Computed values

RbMnNpS4 in P21/m; r2SCAN+rVV10; atomic volume 24.7 Å3/atom
ZnInGeN3 in P21; r2SCAN; atomic volume 12.6 Å3/atom